LiReO2F4 (P-421m)
functional: r2SCAN+rVV10
remark: has imaginary modes
minimum phonon frequency (negative if imaginary): -29 cm⁻¹
maximum phonon frequency: 1064 cm⁻¹

Y2O2Te (I4/mmm, No. 139)
functional: r2SCAN meta-GGA
remark: has imaginary modes
minimum phonon frequency (negative if imaginary): -37 cm⁻¹
maximum phonon frequency: 594 cm⁻¹
highest zone-center longitudinal optical phonon frequency: 566 cm⁻¹

vanadium molybdenum oxide V2MoO8 (C2/m, No. 12)
functional: r2SCAN meta-GGA
remark: has imaginary modes
minimum phonon frequency (negative if imaginary): -474 cm⁻¹

MgZn2-type ErTc2
functional: r2SCAN meta-GGA
remark: has imaginary modes
minimum phonon frequency (negative if imaginary): -61 cm⁻¹
maximum phonon frequency: 265 cm⁻¹

Ba4BiInO8 (Cmmm)
functional: r2SCAN meta-GGA
remark: has imaginary modes
minimum phonon frequency (negative if imaginary): -20 cm⁻¹
maximum phonon frequency: 665 cm⁻¹

manganese platinum oxide MnPtO4 (Cmmm, No. 65)
functional: r2SCAN+U
remark: has imaginary modes
minimum phonon frequency (negative if imaginary): -71 cm⁻¹